- D022 Ga3Ta: DFT-LDA conventional cell volume 119.7 Å³, number of atoms in the cell 8
- trigonal As2Hf2S in No. 164: PET-OMat-S+D3(BJ) (machine-learned potential) conventional cell volume (Z = 1) 104.2 Å³
- tetragonal Al2CoFeIr2Ta2 in No. 115: HSE06 hybrid DFT (remark: doubtful) conventional cell volume (Z = 1) 116.2 Å³
- monoclinic C3Si2 in No. 12: HSE06 hybrid DFT conventional cell volume (Z = 4) 195.9 Å³
- zinc-blende GaSb in F-43m: DFT-LDA conventional cell volume (8 atoms) 220.8 Å³, volume per atom 27.60 Å³
- rhombohedral MnO6Pb2W in No. 166: PBE+U conventional cell volume (hexagonal axes) 420.3 Å³, number of atoms in the cell 30
- Ta in Fm-3m: DFT (PBE) conventional cell volume 75.16 Å³, number of atoms in the cell 4, volume per atom 18.79 Å³
- tetragonal AuBaMgSi2 in No. 119: DFT-LDA conventional cell volume (10 atoms) 208.0 Å³
- orthorhombic ordered Sr0.5Ca0.5Ni2O4 in No. 59: PBE+U conventional cell volume 338.2 Å³, number of atoms in the cell 28, volume per atom 12.08 Å³
- SrCO3 in R3m: r2SCAN meta-GGA conventional cell volume (hexagonal axes, Z = 3) 192.3 Å³, volume per atom 12.82 Å³
- tetragonal BiMn2SmTb4 in No. 140: DFT (PBE) conventional cell volume 855.0 Å³, number of atoms in the cell 32
- NaAcFeH6 in P3m1: DFT (PBEsol) conventional cell volume (Z = 1) 91.12 Å³, volume per atom 10.12 Å³
- ScTeSe in P1: r2SCAN meta-GGA conventional cell volume (Z = 2) 147.3 Å³, volume per atom 24.56 Å³
- rhombohedral ordered Ta0.8Nb0.2 in No. 166: HSE03 conventional cell volume (hexagonal axes, 15 atoms) 270.8 Å³
- monoclinic Ba4GeS4Se4Si in No. 6: r²SCAN+rVV10 conventional cell volume 401.1 Å³, number of formula units Z 1, volume per atom 28.65 Å³
- monoclinic S8TiV2W in No. 12: DFT (PBE) conventional cell volume 441.4 Å³, number of formula units Z 2